Computed values

compound & space group & method & result & measured \\
\hline
CoGaPtSc & F$\bar{4}$3m, No. 216 & DFT (r2SCAN) & maximum spin moment within an atomic sphere 1.59 μ_B & - \\
MnAu & P4/mmm & DFT (r2SCAN) & maximum spin moment within an atomic sphere 4.21 μ_B & ordered moment 4.2 μB (body-centred tetragonal, c/a < 1, for Mn) \\
FeSiV & Pnma, No. 62 & DFT (r2SCAN) & maximum spin moment within an atomic sphere 2.28 μ_B; E(best non-AM order) − E(best AM order) -3.5 meV per magnetic atom & - \\
VMnRu2 & P4/mmm & DFT (r2SCAN) & maximum spin moment within an atomic sphere 3.76 μ_B & - \\
F$_{8}$HfKNa$_{2}$ & P2/m, No. 10 & DFT (r2SCAN) & maximum spin moment within an atomic sphere 0.47 μ_B & - \\
Co$_{2}$NP$_{2}$Sr$_{2}$ & C2/m, No. 12 & DFT (r2SCAN) & maximum spin moment within an atomic sphere 1.17 μ_B & - \\
As$_{2}$CeMnO$_{8}$ & I$\bar{4}$m2, No. 119 & r2SCAN+U & maximum spin moment within an atomic sphere 4.39 μ_B & - \\
Ga$_{2}$IrMn$_{2}$RhTi$_{2}$ & P$\bar{4}$m2, No. 115 & DFT (r2SCAN) & maximum spin moment within an atomic sphere 3.68 μ_B & - \\